Crystal & Space group & Theory & Remark & Result \\
\hline
TaNb2MoCo2 & Fmm2 & r²SCAN+rVV10 & - & unit cell volume (24 atoms) 356.3 Å³ \\
Zn2GaPN4 & I-4 & r2SCAN & - & volume of the unit cell (16 atoms) 169.6 Å³ \\
Ag5CuSn2 & Pm & r2SCAN & - & volume of the unit cell 144.6 Å³; number of formula units Z 1 \\
Ga2AsPO6 & R3m & HSE06 & - & unit cell volume (hexagonal axes, 30 atoms) 375.2 Å³; volume per atom 12.51 Å³ \\
InAl4N5 & I-4m2 & r2SCAN & - & cell volume V (20 atoms) 226.6 Å³; volume per atom 11.33 Å³ \\
LaYAgMg & P4mm & PET-MAD-S 1.6 (machine-learned potential) & doubtful: it relaxed to a cell whose proportions differ from the given one's by over 8% & unit cell volume 109.9 Å³; number of atoms in the cell 4 \\
TmLuO2(O2) & P2/m & r²SCAN+rVV10 & - & unit cell volume (12 atoms) 145.1 Å³ \\
BaHf2S4 & P21/m & r2SCAN & - & cell volume V (Z = 2) 345.7 Å³ \\